Cs2TiW3O12 (cesium titanium tungsten oxide) in R-3m was studied in r²SCAN, where its energy above the convex hull equals 0.0 meV per atom, its cohesive energy per atom equals 6.12 eV atom⁻¹, its crystallographic density Dx equals 6.48 g/cm3 and its ΔEf with SOC equals -2.556 eV atom⁻¹.

AgBiO2 (silver bismuth oxide) in P2_1/m (300 K) was studied in r2SCAN+rVV10, where its median speed of heat-carrying phonons along the lowest-κ direction equals 1.2 km/s and its median lifetime of heat-carrying phonons along the direction of lowest thermal conductivity equals 28 ps.

an intermetallic La6FeTl2(001) slab in C2/m (treated as non-magnetic) was studied in r2SCAN+rVV10, where its electron work function equals 2.9 eV.

Within r2SCAN+rVV10, ThMnPo3 in Cmcm is found to have a bulk modulus B0 of 53 GPa.

CaNp(PO4)2 in C2 was studied in r2SCAN+U, where its occupation n_2p per O atom equals 5.0 and its barycentre of the filled part of the O 2p band referenced to the valence band edge Ev equals -3.00 eV.

Within r²SCAN, YAg3PdO4 (yttrium silver palladium oxide) in Cmce is found to have a computed smallest direct gap of 0.79 eV.

La3ScO (lanthanum scandium oxide) in Pm-3m was studied in r2SCAN+rVV10, where its shortest La–O distance equals 2.55 Å and its shortest La–Sc distance equals 3.61 Å.

Ba2NF in R-3m (at 8 gigapascals) was studied in r²SCAN (remark: without LO-TO splitting), where its highest optical phonon frequency at Γ equals 425 1/cm.

Within r²SCAN, BaNdReN4 (barium neodymium rhenium nitride) in P2_1/m (remark: 4f levels left out) is found to have an energy above the convex hull of 0.0 meV per atom, a crystallographic density Dx of 6.75 g/cm3 and a ΔEf with SOC of -1.048 eV atom⁻¹.

Within r²SCAN, TaFeNiAl in F-43m is found to have an unscreened Drude plasma frequency ħω_p of 2.05 eV, a position of the lowest plasmon resonance of 19.43 eV, an interband transition threshold of 0.57 eV, a solar absorptivity of the opaque material of 48 %, a VLT (10 nm film) of 22 % and a mean interband ε″ (800–2500 nm) of 21.

Ba2InAsSe5 in Cmc2_1 was studied in r2SCAN+rVV10 (remark: has imaginary modes), where its most negative vibrational frequency of the lattice equals -105 1/cm, its maximum phonon frequency equals 257 1/cm and its highest zone-center longitudinal optical phonon frequency equals 256 1/cm.

intermetallic La2MgIn2 in C2/m was studied in r²SCAN, where its single-crystal elastic constant C44 equals 39.4 GPa, its single-crystal elastic constant C55 equals 22.7 GPa, its single-crystal elastic constant C66 equals 33.1 GPa, its single-crystal elastic constant C15 equals 3.3 GPa, its single-crystal elastic constant C25 equals -1.4 GPa and its single-crystal elastic constant C35 equals 2.0 GPa.

InNbO4 in P2/c (+1.5% shear strain between [100] and [010]) was studied in HSE, where its computed smallest direct gap equals 5.033 eV, its elastic strain energy equals 0.475 meV per atom and its shear component of the stress tensor equals 0.853 GPa.

Ni on Mg's site in SrMg2S3 in P-3m1 was studied in r2SCAN with HSE06 band edges, where its ε(+/2+) − Ev equals 0.30 eV, its Ec − ε(+/2+) equals 3.23 eV, its ε(0/+) − Ev equals 0.56 eV, its Ec − ε(0/+) equals 2.98 eV, its ε(-/0) − Ev equals 2.42 eV and its Ec − ε(-/0) equals 1.12 eV.

A V_Th center in Ba3ThSe5S2 in Imm2 was studied in DD-RSH-CAM, where its ε(4-/2-) − Ev equals 2.05 eV and its Ec − ε(4-/2-) equals 0.90 eV.

A (10-14) slab of Mo15Se19 (molybdenum selenide) in R-3c was studied in the study of adsorption in HSE06+D4 (starting from r2SCAN's structures), where its hydrogen adsorption energy E_ads at the HSE06-D4 level equals 0.15 eV.